Calculated properties

DFT (r2SCAN) predicts that Ca4SeS3 (P2/c) has a 11 component of the elastic stiffness tensor in Voigt notation of 111 GPa, a 12 component of the elastic stiffness tensor in Voigt notation of 29.4 GPa, a 13 component of the elastic stiffness tensor in Voigt notation of 35.8 GPa, a 22 component of the elastic stiffness tensor in Voigt notation of 111 GPa, a 23 component of the elastic stiffness tensor in Voigt notation of 35.9 GPa and a 33 component of the elastic stiffness tensor in Voigt notation of 105 GPa.
r2SCAN+rVV10 predicts that monoclinic Sb3AsTe6 (1 0 -2) (No. 11) has a specific surface energy of 0.18 J/m^2.
r2SCAN with hybrid band edges gives amorphous B0.9Y0.1O1.5/GaN (remark: a learned potential made the glass) a hole barrier height of 2.261 eV.
r2SCAN with HSE06 band edges predicts that Zn(Na) in tetragonal NaZnP (No. 129) (remark: further charges may be stable) has a ZPL (h⁺ capture at q = -1) of 0.98 eV, a lattice relaxation energy for hole capture by the -1 charge state of 0.29 eV, an average phonon energy for hole capture in charge state -1 of 24 meV, a Huang–Rhys factor (lower bound) for hole capture in the -1 charge state of 12.0, a classical barrier for nonradiative hole capture in charge state -1 of 0.42 eV and a PL peak position for radiative hole capture by the -1 charge state of 0.69 eV.
DFT (r2SCAN) gives tetragonal Ir3Co4Rh (No. 99) (at 6 GPa) a unit-cell edge length a of 2.692 Å, a lattice parameter c of 13.66 Å, a density of 15.35 g/cc, a mean nearest-neighbour (NN) spacing of 2.521 Å, a minimum first-shell coordination distance d_min of Ir of 2.574 Å and a longest Ir–X distance (X = first-shell neighbor) of 2.692 Å.
hybrid DFT (HSE06) gives monoclinic La2Ru2CP2 (No. 12) a calculated electronic band gap of 0.00 eV.
DFT (r2SCAN) gives hexagonal Zr2N2S (0001) (No. 194) an E_vac − E_VBM of 6.75 eV.
HSE06 + spin-orbit coupling gives holes in the valence band of monoclinic ordered ZrTe0.5S1.5 (No. 12) a maximum S²σ/τ at 300 K of 9.1 ×10¹⁰ W/(m K² s), a maximum S²σ/τ at 600 K of 19 ×10¹⁰ W/(m K² s) and a maximum S²σ/τ at 900 K of 26 ×10¹⁰ W/(m K² s).
DFT (r2SCAN) predicts that Ca6Si6O17(OH)2 (P-1) has an energy above the hull (EAH) of 4 meV per atom, an atomisation energy per atom of 6.07 eV per atom and a density of 2.69 g/cc. Experimentally, Ca6Si6O17(OH)2 (xonotlite, Ma2bc polytype, P2/c) has a density of 2.7 g/cm³ (calculated from X-ray cell).
DFT (r2SCAN) predicts that monoclinic LaVOS2 (No. 12) has a net magnetization of 0.00 μ_B/atom.
DFT (r2SCAN) predicts that Ga2Ti7O6 (C2/m) has a Tc (μ* = 0.10) of 0.79 K and a Tc (μ* = 0.16) of 0.00 K.
r2SCAN+D3(BJ) gives 1T-Sc2CCl2 a calculated min. direct gap of 1.433 eV.
DFT (r2SCAN) gives Sr2CuO2Cl2 (I4/mmm) a one-dimensional r.m.s. amplitude of vibration of strontium atoms at 0 K of 0.040 Å, a one-dimensional r.m.s. amplitude of vibration of copper atoms at 0 K of 0.039 Å, a one-dimensional r.m.s. amplitude of vibration of oxygen atoms at 0 K of 0.059 Å and a one-dimensional r.m.s. amplitude of vibration of chlorine atoms at 0 K of 0.057 Å.
DFT (r2SCAN) gives triclinic Sr2AgZnF8 (No. 2) an energy above the hull (EAH) of 61 meV per atom, an atomisation energy per atom of 4.29 eV per atom and a density of 4.64 g/cc.
DFT-PBEsol gives PtIn2SnO6 (R3) a ΔHf of -1.17 eV per atom.
DFT (r2SCAN) predicts that hexagonal Zr3IrAl3Si2 (No. 189) has an imaginary part of the interband dielectric function at 3 eV of 17 and an imaginary part of the interband dielectric function at 5 eV of 9.8.